DFT results

Calculations on ScPuBr5 (space group P21/m) with r2SCAN+rVV10 shifted to the HSE06 gap yield a calculated absorption onset relative to the band gap of 0.01 eV, a direct-transition absorption onset at α = 10 × 10⁴ cm⁻¹ of 0.49 eV, an α at 589 nm (direct transitions only) of 3.3 per μm and an ideal solar cell efficiency for a 0.5 μm thick absorber with direct absorption only of 9.6 %.

Calculations on Eu(ClO4)3 (space group P63/m) with r2SCAN shifted to the HSE06 gap yield a calculated absorption onset relative to the band gap of 0.00 eV, a direct-transition absorption onset at α = 10 × 10⁴ cm⁻¹ of 2.16 eV and an ideal solar cell efficiency for a 0.5 μm thick absorber with direct absorption only of 19.4 %.

With r2SCAN+rVV10 shifted to the HSE06 gap, we obtain for ordered Zr0.5Ti0.5S2 (space group P-3m1) a calculated absorption onset relative to the band gap of 0.28 eV, a direct-transition absorption onset at α = 10 × 10⁴ cm⁻¹ of 1.85 eV, an α at 589 nm (direct transitions only) of 12 per μm and an ideal solar cell efficiency for a 0.5 μm thick absorber with direct absorption only of 25.0 %.

With r2SCAN+rVV10 shifted to the HSE06 gap, we obtain for C30H26MnN4O4S2 (space group P-1) a calculated absorption onset relative to the band gap of 0.85 eV, a direct-transition absorption onset at α = 10 × 10⁴ cm⁻¹ of 3.40 eV, an α at 589 nm (direct transitions only) of 0.00 per μm and an ideal solar cell efficiency for a 0.5 μm thick absorber with direct absorption only of 2.9 %.